r2SCAN gives La6CoIr2Pt in R3, No. 146 an EFG tensor eigenvalue V_zz for Co of -1.46 ×10²¹ V/m², an EFG asymmetry (Co) of 0.00, a Co quadrupolar coupling constant C_Q (absolute value) of 14.8 MHz and a maximum cobalt nuclear quadrupole resonance (NQR) frequency of 3.17 MHz.

r2SCAN gives NbNi9Si2 in P4/mmm, No. 123 an EFG tensor eigenvalue V_zz for Nb of 2.84 ×10²¹ V/m², an EFG asymmetry (Nb) of 0.00, a Nb quadrupolar coupling constant C_Q (absolute value) of 22.0 MHz, a maximum niobium nuclear quadrupole resonance (NQR) frequency of 3.67 MHz, an EFG tensor eigenvalue V_zz for Si of 0.15 ×10²¹ V/m² and an EFG asymmetry (Si) of 0.00.

r2SCAN predicts that La3Zn2Ge in P-3m1, No. 164 has an EFG tensor eigenvalue V_zz for Zn of 0.90 ×10²¹ V/m², an EFG asymmetry (Zn) of 0.00, a Zn quadrupolar coupling constant C_Q (absolute value) of 2.67 MHz, a maximum zinc nuclear quadrupole resonance (NQR) frequency of 0.800 MHz, an EFG tensor eigenvalue V_zz for Ge of 0.96 ×10²¹ V/m² and an EFG asymmetry (Ge) of 0.00.

r2SCAN+rVV10 gives Y6SnTe3Se2 in C2/m, No. 12 an EFG tensor eigenvalue V_zz for Se of 0.76 ×10²¹ V/m² and an EFG asymmetry (Se) of 0.26.

r2SCAN gives MgZrRh4Zn2 in P4/mmm, No. 123 an EFG tensor eigenvalue V_zz for Mg of 0.07 ×10²¹ V/m², an EFG asymmetry (Mg) of 0.00, a Mg quadrupolar coupling constant C_Q (absolute value) of 0.348 MHz, a maximum magnesium nuclear quadrupole resonance (NQR) frequency of 0.104 MHz, an EFG tensor eigenvalue V_zz for Zr of 0.04 ×10²¹ V/m² and an EFG asymmetry (Zr) of 0.00.

r2SCAN+U gives KMnP4O12 in C2/m, No. 12 an EFG tensor eigenvalue V_zz for K of -0.76 ×10²¹ V/m², an EFG asymmetry (K) of 0.66, a K quadrupolar coupling constant C_Q (absolute value) of 1.11 MHz, a maximum potassium nuclear quadrupole resonance (NQR) frequency of 0.593 MHz, an EFG tensor eigenvalue V_zz for Mn of -4.84 ×10²¹ V/m² and an EFG asymmetry (Mn) of 0.08.

r2SCAN gives Ti6TaRh5 in Immm an EFG tensor eigenvalue V_zz for Ta of -2.93 ×10²¹ V/m², an EFG asymmetry (Ta) of 0.18, a Ta quadrupolar coupling constant C_Q (absolute value) of 225 MHz and a maximum tantalum nuclear quadrupole resonance (NQR) frequency of 48.0 MHz.

r2SCAN gives ZrRh2Zn in P4/mmm, No. 123 an EFG tensor eigenvalue V_zz for Zr of 0.16 ×10²¹ V/m², an EFG asymmetry (Zr) of 0.00, a Zr quadrupolar coupling constant C_Q (absolute value) of 0.687 MHz, a maximum zirconium nuclear quadrupole resonance (NQR) frequency of 0.206 MHz, an EFG tensor eigenvalue V_zz for Rh of -8.49 ×10²¹ V/m² and an EFG asymmetry (Rh) of 0.53.

r2SCAN predicts that KNiIO6 (potassium nickel(IV) periodate) in P312, No. 149 has an EFG tensor eigenvalue V_zz for K of -3.17 ×10²¹ V/m², an EFG asymmetry (K) of 0.00, a K quadrupolar coupling constant C_Q (absolute value) of 4.62 MHz, a maximum potassium nuclear quadrupole resonance (NQR) frequency of 2.31 MHz, an EFG tensor eigenvalue V_zz for Ni of 1.50 ×10²¹ V/m² and an EFG asymmetry (Ni) of 0.00.

r2SCAN gives K2Pt(NO2)4Br2 (potassium dibromotetranitroplatinate(IV)) in P21/c, No. 14 an EFG tensor eigenvalue V_zz for K of -0.76 ×10²¹ V/m², an EFG asymmetry (K) of 0.67, a K quadrupolar coupling constant C_Q (absolute value) of 1.11 MHz, a maximum potassium nuclear quadrupole resonance (NQR) frequency of 0.593 MHz, an EFG tensor eigenvalue V_zz for Br of 59.8 ×10²¹ V/m² and an EFG asymmetry (Br) of 0.03.

r2SCAN predicts that RuAl2 in I4/mmm has an EFG tensor eigenvalue V_zz for Ru of -10.4 ×10²¹ V/m², an EFG asymmetry (Ru) of 0.00, a Ru quadrupolar coupling constant C_Q (absolute value) of 116 MHz, a maximum ruthenium nuclear quadrupole resonance (NQR) frequency of 34.8 MHz, an EFG tensor eigenvalue V_zz for Al of -1.21 ×10²¹ V/m² and an EFG asymmetry (Al) of 0.00.

r2SCAN predicts that Sc2Zn16Ge in R3m, No. 160 has an EFG tensor eigenvalue V_zz for Ge of -13.6 ×10²¹ V/m², an EFG asymmetry (Ge) of 0.00, a Ge quadrupolar coupling constant C_Q (absolute value) of 64.3 MHz and a maximum germanium nuclear quadrupole resonance (NQR) frequency of 10.7 MHz.

r2SCAN gives Pd9CuAg2 in P4/mmm, No. 123 an EFG tensor eigenvalue V_zz for Cu of -0.30 ×10²¹ V/m², an EFG asymmetry (Cu) of 0.00, a Cu quadrupolar coupling constant C_Q (absolute value) of 1.57 MHz, a maximum copper nuclear quadrupole resonance (NQR) frequency of 0.785 MHz, an EFG tensor eigenvalue V_zz for Ag of 0.19 ×10²¹ V/m² and an EFG asymmetry (Ag) of 0.00.

r2SCAN gives LaCo2GaC in Cmcm, No. 63 an EFG tensor eigenvalue V_zz for La of -10.4 ×10²¹ V/m², an EFG asymmetry (La) of 0.28, a La quadrupolar coupling constant C_Q (absolute value) of 51.6 MHz, a maximum lanthanum nuclear quadrupole resonance (NQR) frequency of 11.0 MHz, an EFG tensor eigenvalue V_zz for Co of -2.36 ×10²¹ V/m² and an EFG asymmetry (Co) of 0.49.

r2SCAN+U gives Rb2PbCuF6 in I4/m, No. 87 an EFG tensor eigenvalue V_zz for Cu of -24.2 ×10²¹ V/m², an EFG asymmetry (Cu) of 0.00, a Cu quadrupolar coupling constant C_Q (absolute value) of 129 MHz and a maximum copper nuclear quadrupole resonance (NQR) frequency of 64.5 MHz.

r2SCAN predicts that YNbAl in P4/nmm, No. 129 has an EFG tensor eigenvalue V_zz for Al of -0.82 ×10²¹ V/m², an EFG asymmetry (Al) of 0.00, an Al quadrupolar coupling constant C_Q (absolute value) of 2.91 MHz and a maximum aluminum nuclear quadrupole resonance (NQR) frequency of 0.874 MHz.

r2SCAN predicts that NbFePd6 in P4/mmm has an EFG tensor eigenvalue V_zz for Nb of 0.70 ×10²¹ V/m², an EFG asymmetry (Nb) of 0.16, a Nb quadrupolar coupling constant C_Q (absolute value) of 5.42 MHz, a maximum niobium nuclear quadrupole resonance (NQR) frequency of 0.901 MHz, an EFG tensor eigenvalue V_zz for Fe of 5.82 ×10²¹ V/m² and an EFG asymmetry (Fe) of 0.10.

r2SCAN+rVV10 gives C13H12BF2N3 in P-1, No. 2 an EFG tensor eigenvalue V_zz for B of -0.45 ×10²¹ V/m², an EFG asymmetry (B) of 0.07, a B quadrupolar coupling constant C_Q (absolute value) of 0.441 MHz and a maximum boron nuclear quadrupole resonance (NQR) frequency of 0.221 MHz.

r2SCAN gives Mg2PdIn5 in Cmcm, No. 63 an EFG tensor eigenvalue V_zz for Mg of 1.28 ×10²¹ V/m², an EFG asymmetry (Mg) of 0.15, a Mg quadrupolar coupling constant C_Q (absolute value) of 6.15 MHz, a maximum magnesium nuclear quadrupole resonance (NQR) frequency of 1.84 MHz, an EFG tensor eigenvalue V_zz for Pd of 3.18 ×10²¹ V/m² and an EFG asymmetry (Pd) of 0.68.

r2SCAN gives CaLaMg2Au4 in R-3m, No. 166 an EFG tensor eigenvalue V_zz for Ca of -1.24 ×10²¹ V/m², an EFG asymmetry (Ca) of 0.00, a Ca quadrupolar coupling constant C_Q (absolute value) of 1.22 MHz, a maximum calcium nuclear quadrupole resonance (NQR) frequency of 0.262 MHz, an EFG tensor eigenvalue V_zz for La of -6.98 ×10²¹ V/m² and an EFG asymmetry (La) of 0.00.

r2SCAN+rVV10 predicts that Rb2CuAuS2 in C2/m, No. 12 has an EFG tensor eigenvalue V_zz for Rb of 1.35 ×10²¹ V/m², an EFG asymmetry (Rb) of 0.39, a Rb quadrupolar coupling constant C_Q (absolute value) of 4.36 MHz, a maximum rubidium nuclear quadrupole resonance (NQR) frequency of 2.23 MHz, an EFG tensor eigenvalue V_zz for Cu of -8.22 ×10²¹ V/m² and an EFG asymmetry (Cu) of 0.29.

r2SCAN predicts that alpha-Cs2MoO4 in Pnma has an EFG tensor eigenvalue V_zz for Mo of 1.34 ×10²¹ V/m², an EFG asymmetry (Mo) of 0.42, a Mo quadrupolar coupling constant C_Q (absolute value) of 0.712 MHz and a maximum molybdenum nuclear quadrupole resonance (NQR) frequency of 0.207 MHz.

r2SCAN+rVV10 predicts that Hf3Te2 in I4/mmm, No. 139 has an EFG tensor eigenvalue V_zz for Te of 8.84 ×10²¹ V/m² and an EFG asymmetry (Te) of 0.00.

r2SCAN gives Sc3MgPd4 in R-3m, No. 166 an EFG tensor eigenvalue V_zz for Mg of 0.00 ×10²¹ V/m².

r2SCAN predicts that Mg4RhPt3 in I4/mmm, No. 139 has an EFG tensor eigenvalue V_zz for Mg of 0.07 ×10²¹ V/m², an EFG asymmetry (Mg) of 0.43, a Mg quadrupolar coupling constant C_Q (absolute value) of 0.337 MHz, a maximum magnesium nuclear quadrupole resonance (NQR) frequency of 0.098 MHz, an EFG tensor eigenvalue V_zz for Rh of 0.56 ×10²¹ V/m² and an EFG asymmetry (Rh) of 0.00.

r2SCAN predicts that AgVO3 (silver vanadium trioxide) in P21/m, No. 11 has an EFG tensor eigenvalue V_zz for Ag of -8.88 ×10²¹ V/m², an EFG asymmetry (Ag) of 0.25, an EFG tensor eigenvalue V_zz for V of 1.38 ×10²¹ V/m², an EFG asymmetry (V) of 0.78, a V quadrupolar coupling constant C_Q (absolute value) of 1.73 MHz and a maximum vanadium nuclear quadrupole resonance (NQR) frequency of 0.348 MHz.

r2SCAN gives Hf4Bi2SbAs in P-3m1, No. 164 an EFG tensor eigenvalue V_zz for Bi of -7.09 ×10²¹ V/m², an EFG asymmetry (Bi) of 0.00, a Bi quadrupolar coupling constant C_Q (absolute value) of 72.4 MHz, a maximum bismuth nuclear quadrupole resonance (NQR) frequency of 12.1 MHz, an EFG tensor eigenvalue V_zz for Sb of 2.88 ×10²¹ V/m² and an EFG asymmetry (Sb) of 0.00.

r2SCAN+U gives Tl2CoMnCl6 in P-1, No. 2 an EFG tensor eigenvalue V_zz for Mn of 0.38 ×10²¹ V/m², an EFG asymmetry (Mn) of 0.05, a Mn quadrupolar coupling constant C_Q (absolute value) of 3.01 MHz and a maximum manganese nuclear quadrupole resonance (NQR) frequency of 0.902 MHz.

r2SCAN gives Rb4K2Be2O5 in C2/m an EFG tensor eigenvalue V_zz for K of 1.78 ×10²¹ V/m², an EFG asymmetry (K) of 0.67, a K quadrupolar coupling constant C_Q (absolute value) of 2.59 MHz, a maximum potassium nuclear quadrupole resonance (NQR) frequency of 1.39 MHz, an EFG tensor eigenvalue V_zz for Be of 1.20 ×10²¹ V/m² and an EFG asymmetry (Be) of 0.22.

r2SCAN+U gives Li2Mn2OF6 in P-1, No. 2 an EFG tensor eigenvalue V_zz for O of -4.55 ×10²¹ V/m², an EFG asymmetry (O) of 0.60, an O quadrupolar coupling constant C_Q (absolute value) of 2.82 MHz and a maximum oxygen nuclear quadrupole resonance (NQR) frequency of 0.797 MHz.

r2SCAN predicts that Ta5Nb2Pt in C2/m has an EFG tensor eigenvalue V_zz for Nb of 6.04 ×10²¹ V/m², a Nb quadrupolar coupling constant C_Q (absolute value) of 46.7 MHz and a maximum niobium nuclear quadrupole resonance (NQR) frequency of 7.78 MHz.

r2SCAN+rVV10 predicts that Cs2Rb5O2Cl3 in I4/mmm, No. 139 has an EFG tensor eigenvalue V_zz for Cs of -17.6 ×10²¹ V/m², an EFG asymmetry (Cs) of 0.00, a Cs quadrupolar coupling constant C_Q (absolute value) of 1.46 MHz, a maximum cesium nuclear quadrupole resonance (NQR) frequency of 0.312 MHz, an EFG tensor eigenvalue V_zz for O of 0.006 ×10²¹ V/m² and an EFG asymmetry (O) of 0.00.